Calculated properties

1. tetragonal CuZn2GaTe4 (space group I-42m): r2SCAN meta-GGA optical dielectric constant calculated with r2SCAN 9.43
2. monoclinic Zn3Se2S (space group Cc): r2SCAN meta-GGA optical dielectric constant calculated with r2SCAN 6.07
3. trigonal WBSe3 (space group P3m1): r2SCAN meta-GGA optical dielectric constant calculated with r2SCAN 9.80
4. monoclinic ordered Ga0.75Al0.25N (space group Pm): r2SCAN meta-GGA optical dielectric constant calculated with r2SCAN 5.07
5. orthorhombic CsKSb (space group Pnma): r2SCAN meta-GGA optical dielectric constant calculated with r2SCAN 6.28
6. orthorhombic CaTi3O7 (space group Pnma): r2SCAN meta-GGA optical dielectric constant calculated with r2SCAN 3.96
7. monoclinic NaBiO2 (space group C2/c): r2SCAN meta-GGA optical dielectric constant calculated with r2SCAN 4.76
8. rhombohedral In2(CN2)3 (space group R-3c): r2SCAN meta-GGA optical dielectric constant calculated with r2SCAN 3.82
9. monoclinic Nb5V7O30 (space group Pm): r2SCAN meta-GGA optical dielectric constant calculated with r2SCAN 5.20
10. orthorhombic CuAlSeS (space group I2_12_12_1): r2SCAN meta-GGA optical dielectric constant calculated with r2SCAN 6.48
11. hexagonal Ba3(P2S6)S (space group P6_3): r2SCAN meta-GGA optical dielectric constant calculated with r2SCAN 4.36
12. CaGa2O4 (space group C2): r2SCAN meta-GGA optical dielectric constant calculated with r2SCAN 3.23